| formula | space group | functional | result | measured |
|---|---|---|---|---|
| Rb₆HBr₃F₂ | C2/m | r2SCAN+rVV10 | calculated Eg^dir 4.34 eV | - |
| Ag₂CdGeO₄ | I4̄ | r²SCAN | V/N 13.9 Å^3/atom | - |
| Cs2AgF4 | Cmce | HSE | calculated energy gap 2.66 eV | Cs2AgF4 (phase not stated): optical gap 2.2 eV (optical absorption) |
| Bi₂FeF₈ | C2/m | r2SCAN+U | C46 13.0 GPa | - |
| YAu4Zn6 | P-6m2 | r²SCAN | Y 4d partial density of states at the Fermi level per eV per Y atom 1.04; Au 5d partial density of states at the Fermi level per eV per Au atom 0.072; Zn 3d partial density of states at the Fermi level per eV per Zn atom 0.006 | - |
| VW₂B₄ | Immm | r²SCAN | absorption cross section per particle volume (C_abs/V) for a small sphere immersed in water, 400 to 700 nm 17 μm²/μm³; absorption cross section per particle volume (C_abs/V) for a small sphere immersed in water, 700 to 1350 nm 3.4 μm²/μm³ | - |
| Sr₂Pd₂Pt₂P₃ | I4̄m2 | r²SCAN | C11 179 GPa; C12 85.4 GPa; C13 81.5 GPa; C33 211 GPa; C44 47.1 GPa; C66 45.6 GPa | - |
| Sc₃NpS₆ | P2₁/m | r²SCAN | net magnetic moment μ 0.40 Bohr magnetons per atom | - |